At the DFT (PBEsol) level, the (100) surface of Sn2Te5 [C2/m] (5.8 Å film) shows a CBM depth below vacuum of 3.67 eV.

According to DFT (r2SCAN), the (010) face of ordered Mg₀.₅Zn₀.₅S [#33] (terminated by MgZnS₂ over MgZnS₂, pattern: 1 of 2 that end so, from the bulk band edges) has a CBM depth below vacuum of 3.09 eV.

According to hybrid DFT (HSE06), the (111̄) face of AgCuCrF₆ [#15] (terminated by a half layer of Ag over F and Cu, from the bulk band edges) has a CBM depth below vacuum of 3.37 eV.

At the hybrid DFT (HSE06) level, the (100) face of BaLaCuO₂(BO₃) [#100] (terminated by a half layer of O over O, from the bulk band edges) shows a CBM depth below vacuum of 3.77 eV.

At the r2SCAN+D3(BJ)+SOC level, a sheet of RhSbS3 [P21/m] (3 layers) shows a CBM depth below vacuum of 4.84 eV.

According to hybrid DFT (HSE06), the (110) face of Cs₂Ge₂Se₅ [#15] (terminated by Se over Cs, from the bulk band edges) has a CBM depth below vacuum of 2.82 eV.

At the hybrid DFT (HSE06) level, the (112) surface of Zr3SnO8 [I-42m] (ending in O over O and 2 O, from the bulk band edges) shows a CBM depth below vacuum of 2.70 eV.

According to r2SCAN+U+rVV10, the (20-1) surface of CoC2O4·2H2O [C2/c] (ending in 2 H over O, from the bulk band edges) has a CBM depth below vacuum of 2.48 eV.